{"compound": "ordered Zr0.5Ti0.5O2", "space_group": "P21", "method": "PET-OMat-S (machine-learned potential)", "unit cell volume [Å³]": 127.2, "number of atoms in the cell": 12}
{"compound": "cassiterite (SnO2)", "method": "HSE06", "volume of the unit cell [Å³]": 72.33, "number of atoms in the cell": 6}